Simulation summary

With r2SCAN+rVV10, we obtain for TaMoS3Te [P3m1] (remark: doubtful: a missing or small moment may come from starting with too little spin, or none) a DOS near E$_{F}$ (about ±0.2 eV) of 0.686 states/eV per atom and a highest spin magnetic moment among all atomic sites of 0.000 μB.